{"compound": "ZrSnO4", "space_group": "I41/a", "method": "rigid-ion Morse (force field)", "unit cell volume [Å³]": 270.6, "number of formula units Z": 4}
{"compound": "Ti6AlSn", "space_group": "#11", "method": "r2SCAN meta-GGA", "unit cell volume [Å³]": 278.2, "number of formula units Z": 2}
{"compound": "Ac2SeSTe", "space_group": "#156", "method": "r2SCAN meta-GGA", "unit cell volume (Z = 1) [Å³]": 174.5}
{"compound": "LiF", "space_group": "Fm-3m", "method": "BEEF-vdW", "unit cell volume (8 atoms) [Å³]": 68.32, "volume per atom [Å³]": 8.540}
{"compound": "AgCuAl2Se4", "space_group": "#38", "method": "HSE06 hybrid DFT", "unit cell volume (16 atoms) [Å³]": 372.5}
{"compound": "Mn3GeC", "space_group": "#221", "method": "r2SCAN meta-GGA", "unit cell volume [Å³]": 63.90, "number of formula units Z": 1, "volume per atom [Å³]": 12.78}
{"compound": "Fe4N", "space_group": "#149", "method": "DFT (PBEsol)", "unit cell volume (Z = 3) [Å³]": 147.8}
{"compound": "Zr3Co4Ge4", "space_group": "#71", "method": "SevenNet-l3i5 (machine-learned potential)", "unit cell volume [Å³]": 333.7, "number of atoms in the cell": 22}
{"compound": "K3NaNp2O6", "space_group": "#12", "method": "r2SCAN meta-GGA", "unit cell volume [Å³]": 398.4, "number of formula units Z": 2}
{"compound": "Sb2SeTe2", "space_group": "#160", "method": "MACE-MPA-0+D3(BJ) (machine-learned potential)", "unit cell volume (hexagonal axes, Z = 3) [Å³]": 442.5, "volume per atom [Å³]": 29.50}
{"compound": "HfAu", "space_group": "#129", "method": "DFT (PBE)", "unit cell volume (4 atoms) [Å³]": 78.64}
{"compound": "Na2LiGaAs2", "space_group": "Cmce", "method": "HSE06 hybrid DFT", "unit cell volume (Z = 8) [Å³]": 993.6, "volume per atom [Å³]": 20.70}
{"compound": "TaMoS2Se2", "space_group": "P3m1", "method": "rev-vdW-DF2", "unit cell volume [Å³]": 240.9, "number of formula units Z": 2}
{"compound": "ScCuTe2", "space_group": "#156", "method": "PBE+U", "unit cell volume (4 atoms) [Å³]": 108.4, "volume per atom [Å³]": 27.09}
{"compound": "Li3Sc3ZrSe8", "space_group": "#166", "method": "r2SCAN meta-GGA", "unit cell volume (hexagonal axes, Z = 3) [Å³]": 992.2}
{"compound": "Cu2In", "space_group": "#63", "method": "optB88-vdW", "unit cell volume [Å³]": 187.5, "number of formula units Z": 4, "volume per atom [Å³]": 15.62}
{"compound": "Zn3FeS4", "space_group": "I-42m", "method": "r2SCAN meta-GGA", "unit cell volume (Z = 2) [Å³]": 313.0, "volume per atom [Å³]": 19.56}
{"compound": "2H-AgNiO2", "space_group": "P63/mmc", "method": "DFT (PBE)", "unit cell volume (8 atoms) [Å³]": 93.61}
{"compound": "HgZn3SeTe3", "space_group": "R3m", "method": "HSE06 hybrid DFT", "unit cell volume (hexagonal axes) [Å³]": 696.6, "number of formula units Z": 3, "volume per atom [Å³]": 29.02}
{"compound": "Mg3Ag2Zn5", "space_group": "#2", "method": "r2SCAN meta-GGA", "unit cell volume (20 atoms) [Å³]": 333.0}
{"compound": "SnSiO4", "space_group": "#47", "method": "SCAN", "unit cell volume (12 atoms) [Å³]": 120.2}
{"compound": "MgAs2", "space_group": "I4122", "method": "HSE12s", "unit cell volume (Z = 4) [Å³]": 289.7}
{"compound": "Li2PbGeS3Se", "space_group": "#8", "method": "DFT (PBEsol)", "unit cell volume (Z = 2) [Å³]": 335.8}
{"compound": "FePS", "space_group": "#43", "method": "r2SCAN meta-GGA", "unit cell volume (Z = 16) [Å³]": 636.0}